Calculated properties

compound  space group  system  theory  remark  result  experiment
GaCr<sub>3</sub>TiSe<sub>8</sub>  R3m, no. 160  -  r²SCAN  -  square root of the per-axis mean-square displacement (MSD) of Ga at 0 K 0.042 angstrom; square root of the per-axis mean-square displacement (MSD) of Cr at 0 K 0.043 angstrom; square root of the per-axis mean-square displacement (MSD) of Ti at 0 K 0.045 angstrom; square root of the per-axis mean-square displacement (MSD) of Se at 0 K 0.041 angstrom  -
KNa2AcI6  R3  -  r²SCAN+rVV10  -  principal EFG component V<sub>zz</sub> at the K site 0.49 ×10²¹ V/m²; K-site field-gradient asymmetry parameter 0.00; magnitude of the K quadrupole coupling constant 0.710 MHz; highest nuclear quadrupole resonance frequency of potassium 0.355 MHz; principal EFG component V<sub>zz</sub> at the Ac site 2.25 ×10²¹ V/m²; Ac-site field-gradient asymmetry parameter 0.00  -
wurtzite InN  P63mc  -  r²SCAN+rVV10  -  density ρ 6.92 g/cm³; cohesive energy E<sub>c</sub> 3.87 eV atom⁻¹  density 6810 kg/m³ (wurtzite, 300 K), cohesive energy 3.99 eV per atom (wurtzite)
HgZn<sub>2</sub>Te<sub>3</sub>  Cc, no. 9  In-on-Zn substitution (site 2 of 2), 1 in 12  r²SCAN+SOC  -  calculated largest gap near E<sub>F</sub> 0.507 eV; calculated occupied-unoccupied gap 0.000 eV  -
hexagonal Be(10-11)/monoclinic CuNbO<sub>3</sub>(110) stack  -  -  r²SCAN+rVV10  this method failed a lab check: work of separation  interfacial work of separation 1.81 J/m2  -
Sc<sub>2</sub>MnGe<sub>2</sub>  C2/m, no. 12  -  r²SCAN  -  NN Mn–Ge separation 2.43 angstrom; distance between nearest germanium atoms 2.54 angstrom; NN Sc–Ge separation 2.79 angstrom  -
C14H11NO2  P-1  -  r²SCAN+rVV10  -  principal EFG component V<sub>zz</sub> at the N site -9.55 ×10²¹ V/m²; N-site field-gradient asymmetry parameter 0.30; magnitude of the N quadrupole coupling constant 4.72 MHz; highest nuclear quadrupole resonance frequency of nitrogen 3.90 MHz  -
TlBa<sub>6</sub>TiRu<sub>4</sub>O<sub>18</sub>  P-3m1, no. 164  -  r²SCAN+rVV10  -  ΔE<sub>f</sub> -2.29 eV atom⁻¹  -